Simulation summary

Formula; Space group; Case; Theory; Result
UZn2Ge2; I4/mmm, tetragonal; -; r2SCAN+SOC; "density of states within about 0.2 eV of the Fermi level 0.419 states/eV per atom; largest spin moment on one atom 2.218 μB; largest orbital moment on one atom, in size 1.303 μB"
Cu3SbSe4; I-42m, tetragonal; uniaxial strain ∥ [001]: -1%; optB88-vdW; density of states within about 0.2 eV of the Fermi level 0.307 states/eV per atom
Ta4Ru5Al; P4/mmm; -; vdW-DF-cx; density of states within about 0.2 eV of the Fermi level 0.756 states/eV per atom
NbPd2Al; P63/mmc, hexagonal; -; DFT (PBEsol); density of states within about 0.2 eV of the Fermi level 0.660 states/eV per atom
WTiSeS3; -; sheet; r2SCAN+rVV10; density of states within about 0.2 eV of the Fermi level 0.464 states/eV per atom
AgCu; P4/mmm; -1% uniaxial strain along [100]; hybrid DFT (HSE06); density of states within about 0.2 eV of the Fermi level 0.226 states/eV per atom
Ba2Al7Sn; P-4m2, tetragonal; -; DFT (LDA); density of states within about 0.2 eV of the Fermi level 0.280 states/eV per atom
ZrTaAlC; P63mc, hexagonal; -; r2SCAN+SOC; density of states within about 0.2 eV of the Fermi level 0.316 states/eV per atom